Simulation summary

crystal & symmetry & method & B [GPa] \\
\hline
Ga2SeS2 & I41md & r²SCAN+rVV10 & 32.7 \\
tetragonal Ru3Ta2Y & P4/mmm & r²SCAN & 186 \\
tetragonal Bi2LaO4Se & P4/mmm & r²SCAN & 54.3 \\
cubic FeSi64 & P-43m & r²SCAN & 97.6 \\